DFT results

crystal & symmetry & case & theory & remark & result \\
\hline
Ti$_{2}$MnIr$_{2}$AgAl$_{2}$ & P$\bar{4}$m2, No. 115 & - & r2SCAN & - & absorption cross section per unit volume of a small sphere in water from 400 to 700 nm 9.0 μm²/μm³; absorption cross section per unit volume of a small sphere in water from 700 to 1350 nm 4.1 μm²/μm³ \\
PbMn5Cl12 & C2/m & - & r²SCAN+U+rVV10 & - & volume per atom 24 A^3/atom \\
Zr$_{6}$PdAl & I4/mmm, No. 139 & - & r2SCAN & - & width of the hyperbolic region 0.00 eV; average imaginary part of the interband relative permittivity (800–2500 nm) 51 \\
ZnGa$_{2}$HfN$_{4}$ & I$\bar{4}$2m, No. 121 & - & PBEsol & - & electron band mass 0.36 m_0 \\
BaTe$_{2}$F$_{10}$ & C2/c, No. 15 & fluorine vacancy, Wyckoff position 8f (0.17, 0.1, 0.46) & HSE06 & further charges may be stable & (+1/-1) charge transition level above the VBM 4.03 eV; (+1/-1) charge transition level below the CBM 2.53 eV \\
P-4m2 InGaAs2(100) [zincblende (110)] on P21/c La2SiO5(10-1) & - & - & r²SCAN+rVV10 & - & ideal work of separation (W$_{sep}$) 0.836 J/m²; shortest interatomic distance across the interface 2.14 Å; interface dipole (ID) 1.10 eV \\
Li$_{7}$Nb$_{8}$O$_{24}$ & P1, No. 1 & - & r2SCAN & - & electron DOS effective mass 8.8 m_0; 300 K effective density of conduction-band states N$_{C}$ 6.6e+20 cm^-3; splitting between the lowest CB and the next like-spin CB 0.04 eV; exchange splitting between the conduction band minima of the two spin channels 2.63 eV; hole eff. mass 20 m_0; m*$_{DOS}$,h 10 m_0 \\
Mn$_{5}$Os$_{3}$ & Amm2, No. 38 & spin polarization neglected & r2SCAN & - & crystallographic density D$_{x}$ 14.78 g/cm³; atomisation energy per atom 4.77 eV/atom; total DOS at the Fermi energy 0.999 per eV per atom \\